Calculated properties

Sr3AsP2 [P-62m]
functional: r2SCAN+rVV10
formation enthalpy: -1.26 eV atom⁻¹

CoSi2(111) [Fm-3m]/RbLuO2(10-14) [R-3m] interface
functional: r2SCAN+rVV10
remark: this method failed a lab check: work of separation
W_sep: 1.11 J/m^2

intermetallic IrZn2Al [I4/mmm]
functional: r2SCAN
σ_abs/V for a small spherical nanoparticle in water at λ = 400–700 nm: 12 μm²/μm³
σ_abs/V for a small spherical nanoparticle in water at λ = 700–1350 nm: 8.8 μm²/μm³

intermetallic CaMgRh [Pnma]
functional: r2SCAN
C44: 42.3 GPa
C55: 29.3 GPa
C66: 37.5 GPa

CaPb2Hf3O9 [Cmmm], at 3 GPa
functional: r2SCAN
longest Hf bond length in the first coordination shell: 2.056 Å
ΔV/V: -1.589 %

intermetallic YSc5 [Cm]
functional: r2SCAN
shear modulus G: 34.1 GPa
Young's modulus (Y): 84.2 GPa
Poisson's ratio σ: 0.24
volumetric mass density: 3.29 g/cc
bulk modulus B: 53.1 GPa
A^U: 0.15

intermetallic ScAg2 [I4/mmm]
functional: RPBE
average volume per atom: 19.8 Å^3/atom

intermetallic BaHg4 [I4/mmm]
functional: r2SCAN
(ρλ)_max (worst transport axis): 25.7 ×10⁻¹⁶ Ω m²

Ra2AlAmO5 [P21]
functional: r2SCAN
average QTAIM charge of Ra: 1.59 e
average QTAIM charge of Al: 2.53 e
average QTAIM charge of Am: 1.99 e
average QTAIM charge of O: -1.54 e

SrAl2SiO3N2 [P2_12_12_1], holes
functional: HSE06 + SOC
remark: The holes are so heavy that they may hop rather than move in bands, which the calculation assumes
Seebeck coefficient α for a doping density of 1e+18/cm³ at 600 K: 770 μV K⁻¹
Seebeck coefficient α for a doping density of 1e+19/cm³ at 600 K: 571 μV K⁻¹
Seebeck coefficient α for a doping density of 1e+20/cm³ at 600 K: 373 μV K⁻¹
Seebeck coefficient α for a doping density of 1e+21/cm³ at 600 K: 177 μV K⁻¹

intermetallic NiPtZnAl [P4mm]
functional: r2SCAN
N(EF) including spin-orbit coupling: 0.37 per eV per atom
cohesion energy calculated with SO coupling: 4.32 eV atom⁻¹

η-AuSn4 [Ccce], biaxially strained by +1.6% in the (001) plane, cell otherwise fixed
functional: PBEsol
frequency of the lowest Γ-point optical mode (negative values denote imaginary frequencies): 31.03 cm^-1